Simulation summary

With HSE06 hybrid DFT, we obtain for ZnCdS2 (P-4m2) (remark: doubtful: it includes the strain energy of another functional's geometry) an excess enthalpy over a mechanical mixture of F-43m ZnS and F-43m CdS of 16.51 meV/atom.